DFT results

Compound; Space group; System; Method; Remark; Highest Γ-point phonon frequency [cm^-1]
barium gallate; P2_1; -; HSE06; without LO-TO splitting; 799
As2 Ge1 O8 Sr1; C2/m; lattice fixed to that of BaGeAs2O8; PBEsol; without LO-TO splitting; 889
Bi1 K2 S4 Y1; P2/m; under uniaxial strain of +2.25% in the [100] direction; PBEsol; without LO-TO splitting; 260
Al1 La3 O6; Cmc2_1; -; r²SCAN+rVV10; without LO-TO splitting; 723